calcite-type CoCO3 by r2SCAN+U => largest altermagnetic splitting 0.33 eV, mean altermagnetic splitting 0.050 eV, lead of the best altermagnetic order over the best other 2.6 meV per magnetic atom
NaMn2SbTe (space group P4mm) by DFT (r2SCAN) => largest altermagnetic splitting 0.71 eV, mean altermagnetic splitting 0.214 eV, lead of the best altermagnetic order over the best other 0.3 meV per magnetic atom